First-principles data

crystal, symmetry, system, theory, remark, result
monoclinic AgVAsO6, No. 15, at 600 K, r2SCAN, -, κL 3.1 W m-1 K-1; isotopically pure lattice thermal conductivity 3.1 W m-1 K-1; phonon thermal conductivity for a grain size of 100 nm 2.6 W m-1 K-1; phonon thermal diffusivity Dph 0.93 mm²/s; ρc_v 3.38 MJ/(m³ K); mode-heat-capacity-weighted average anharmonic linewidth as a percentage of frequency 5.9
wurtzite ZnS, P63mc, at 600 K, r2SCAN, -, κL 15 W m-1 K-1; isotopically pure lattice thermal conductivity 15 W m-1 K-1; phonon thermal conductivity for a grain size of 100 nm 6.5 W m-1 K-1; phonon thermal diffusivity Dph 7.1 mm²/s; ρc_v 2.06 MJ/(m³ K); mode-heat-capacity-weighted average anharmonic linewidth as a percentage of frequency 4.1
orthorhombic calcium pyroantimonate, No. 74, "Li_{Ca}, site 4a at 0 0 0", r²SCAN with HSE06 band edges, further charges may be stable, (−1/0) defect level above the top of the valence band 1.23 eV; (−1/0) defect level below the bottom of the conduction band 2.56 eV
rhombohedral V3MoO6, No. 148, -, r²SCAN+U, -, formation enthalpy -2.4 eV per atom
orthorhombic La3YAu2, No. 26, -, r2SCAN, -, partial DOS of La 5d states at EF per eV and La atom 0.87; partial DOS of La 4f states at EF per eV and La atom 0.12; partial DOS of Y 4d states at EF per eV and Y atom 0.88; partial DOS of Au 5d states at EF per eV and Au atom 0.072
tetragonal Ag9Au2Zn, No. 123, -, r2SCAN, -, elastic constant C11 133 GPa; elastic constant C12 99.3 GPa; elastic constant C13 102 GPa; elastic constant C33 131 GPa; elastic constant C44 44.4 GPa; elastic constant C66 42.4 GPa
rhombohedral Na3Sc3ZrS8, No. 166, -, r2SCAN, -, effective mass of holes in the a–b plane 0.48 m0; c-axis hole effective mass 11 m0
Sc2ZrAl, I4/mmm, -, r2SCAN, -, Bader partial charge averaged over Sc sites 1.08 e; Bader partial charge averaged over Zr sites -0.48 e; Bader partial charge averaged over Al sites -1.67 e
Fm-3m Li2Te(111) on P63/mmc WSe2(0001), -, -, r²SCAN+rVV10, -, W_sep 0.302 J m-2; minimum distance across the interface d_min 2.90 Å; interfacial dipole energy -0.164 eV
trigonal SrPbH2O2ClBr, No. 156, 2 + 2 superlattice, PBEsol, -, computed band gap Eg 2.7 eV
monoclinic Sr3Mg2Al4, No. 12, -, r2SCAN, -, real dielectric function ε1(633 nm) -2.5; dielectric loss factor ε″ at 633 nm wavelength 18
orthorhombic AgNiSbS3, No. 19, Te_{Sb}, r²SCAN with HSE06 band edges, -, (0/+1) defect level above the top of the valence band 0.99 eV; (0/+1) defect level below the bottom of the conduction band 0.73 eV; (−1/0) defect level above the top of the valence band 1.20 eV; (−1/0) defect level below the bottom of the conduction band 0.53 eV
monoclinic ordered Mg0.5Zn0.5F2, No. 12, -, r²SCAN+rVV10, -, effective density of states in the valence band at 300 K 5.8e+20 per cm³; energy offset between the first and second valence bands 0.07 eV
hexagonal Tb3Mn3Ga2Si, No. 189, -, r2SCAN, -, density of states at the Fermi energy 0.46 per eV per atom
BaCu2Sn2, C2/m, -, r2SCAN, -, D(EF) with spin-orbit interaction 0.41 per eV per atom
α-ZnP2, P43212, at 600 K, r2SCAN, -, force from third-order IFCs as % of that from second-order IFCs at classical thermal displacements 23; percentage share of four-phonon interactions in the scattering of heat-conducting phonons 11; wave-like tunneling share of κL in percent 3